| crystal | space group | method | volume of the unit cell [Å³] | number of atoms in the cell |
|---|---|---|---|---|
| Ti₃RuCoCu | #139 | r2SCAN | 338.5 | 24 |